Computed values

r²SCAN0 predicts that indium orthoniobate in P2/c, No. 13 has a unit cell volume (12 atoms) of 142.0 Å³.
DFT-r2SCAN gives Cd2Ni3Si in R-3m a volume of the unit cell (hexagonal axes) of 243.6 Å³ and a number of atoms in the cell of 18.
DFT-r2SCAN gives AlGaCu$_{2}$Mg$_{2}$ in Cmcm, No. 63 a unit cell volume of 368.4 Å³ and a number of atoms in the cell of 24.
DFT-r2SCAN gives NiCoAs$_{2}$ in P$\bar{3}$m1, No. 164 a unit cell volume (Z = 1) of 55.03 Å³.
PET-OMat-S (machine-learned potential) predicts that PbSnTe2 in P4/mmm has a unit-cell volume (Z = 1) of 137.1 Å³.
DFT-r2SCAN predicts that Cd$_{2}$Tl$_{2}$Te$_{3}$ in C2/m, No. 12 has a volume of the unit cell of 1002 Å³, a number of formula units Z of 4 and a volume per atom of 35.79 Å³.
DFT-PBEsol gives LaSi$_{2}$TaO$_{8}$ in I$\bar{4}$, No. 82 a unit cell volume (Z = 2) of 253.0 Å³.
EAM (force field) gives Pt2AuAl in P4/mmm a conventional cell volume of 62.21 Å³ and a number of atoms in the cell of 4.
DFT-PBEsol gives SnTiHf in P$\bar{6}$2m, No. 189 a unit cell volume of 179.2 Å³, a number of atoms in the cell of 9 and a volume per atom of 19.91 Å³.
MACE-MPA-0 (machine-learned potential) predicts that Ni$_{5}$Pt$_{4}$Fe$_{3}$ in Pmmm, No. 47 has a conventional cell volume (Z = 1) of 155.7 Å³ and a volume per atom of 12.98 Å³.
PBE+U predicts that Fe$_{2}$Na$_{3}$O$_{4}$ in Cmcm, No. 63 has a cell volume V of 519.8 Å³ and a number of formula units Z of 4.
DFT-HSE06 gives K2AuI5 in C2/m a unit-cell volume of 716.4 Å³ and a number of formula units Z of 2.